Simulation summary

GaMn5N2 (Cmcm, No. 63) by DFT (r2SCAN) => cell volume per atom 12 A^3/atom
Cd2CsKPo2S (Cm, No. 8), (001)-plane biaxial strain: +2.4% by rev-vdW-DF2 => cell volume per atom 38 A^3/atom
F21Hf3LuZn3 (P42_12, No. 90) by PBE0 => cell volume per atom 17 A^3/atom
Nb2CSe2 (R-3m) by r2SCAN+D3(BJ) => cell volume per atom 17 A^3/atom
Li2Pd2Si (I4/mmm, No. 139) by r2SCAN+rVV10 => cell volume per atom 14 A^3/atom
NiAs-type BaO (P6_3/mmc, No. 194), pressure: 16 GPa by DFT (r2SCAN) => cell volume per atom 18 A^3/atom
Ni7P2Sn (I4/mmm, No. 139) by DFT (r2SCAN) => cell volume per atom 12 A^3/atom
Cu2ThSb2 (P-3m1) by DFT (r2SCAN) => cell volume per atom 24 A^3/atom
BaCo2Cs2O6 (C2/m, No. 12) by r2SCAN+U => cell volume per atom 22 A^3/atom
Co3Ga16La4 (P4/mmm, No. 123) by DFT (r2SCAN) => cell volume per atom 19 A^3/atom
As3S6Sc (P1, No. 1) by r2SCAN+rVV10 => cell volume per atom 25 A^3/atom
BiAs (R-3c) by r2SCAN+rVV10 => cell volume per atom 30 A^3/atom